Task: estimate the r2SCAN+U result for the cobalt protactinium oxide Co3PaO6 (space group P-1).
Answer: effective mass of holes at 11° to the b-axis 0.95 mₑ, m* of holes at 11° from the a-axis 1.7 mₑ and mh* (7° from c*) 5.0 mₑ

Task: estimate the DFT-r2SCAN result for the potassium gold fluoride KAuF6 (space group R-3m).
Answer: hole effective mass mh* in the (001) plane 3.7 mₑ and hole eff. mass (c direction) 9.1 mₑ

Task: estimate the DFT-r2SCAN result for RuSbTe (space group P21).
Answer: m* of holes at 2° from the a-axis 0.92 mₑ, effective hole mass parallel to b 1.1 mₑ and mh* (2° from c*) 3.5 mₑ

Q: What does DFT-r2SCAN give for the zinc manganese gallium sulfide ZnMnGa4S8 (space group C2)?
A: The effective hole mass parallel to b is 3.1 mₑ, the effective mass of holes in a direction inclined at 7° to [101] is 3.8 mₑ and the effective mass of holes in a direction inclined at 7° to [10−1] is 7.6 mₑ.

Task: estimate the DFT-r2SCAN result for TlAg2GaF6 (space group R-3).
Answer: hole effective mass mh* in the (001) plane 33 mₑ and hole eff. mass (c direction) 36 mₑ

Task: estimate the r2SCAN+rVV10 result for the cesium erbium niobium bromide CsErNb6Br18 (space group P-31c).
Answer: hole effective mass mh* in the (001) plane 24 mₑ and hole eff. mass (c direction) 0.73 mₑ

Task: estimate the r2SCAN+rVV10 result for C14H10ClN3Pt (space group C2/c).
Answer: effective hole mass parallel to b 6.6 mₑ, effective mass of holes in a direction inclined at 14° to [10−1] 7.3 mₑ and mh* (20° from c*) 12 mₑ

Task: estimate the r2SCAN+rVV10 result for RbHgAsCl6 (space group P312).
Answer: hole effective mass mh* in the (001) plane 29 mₑ and hole eff. mass (c direction) 6.2 mₑ

Q: What does r2SCAN+U give for glaserite-type Na3Fe(PO4)2?
A: The effective hole mass parallel to b is 9.7 mₑ, the mh* (16° from c*) is 11 mₑ and the m* of holes at 16° from the a-axis is 18 mₑ.

Task: estimate the r2SCAN+U result for the lithium thallium nickel oxide Li3Tl2NiO6 (space group C2/m).
Answer: effective hole mass parallel to b 1.3 mₑ and mh* (15° from c*) 2.3 mₑ

Q: What does r2SCAN+rVV10 give for oxammite ((NH4)2C2O4·H2O)?
A: The hole effective mass along the a axis is 4.2 mₑ, the effective hole mass parallel to b is 9.2 mₑ and the hole eff. mass (c direction) is 13 mₑ.

Q: What does r2SCAN+rVV10 give for C11H11BF2O3S (space group P-1)?
A: The effective mass of holes at 10° to the b-axis is 4.0 mₑ and the valence-band hole effective mass at an angle of 19° to the reciprocal axis a* is 11 mₑ.